Computed values

1. hexagonal Mg12Sn7Sr2 (space group P-6, hexagonal): r2SCAN meta-GGA ρλ along the worst axis 228 ×10⁻¹⁶ Ω m²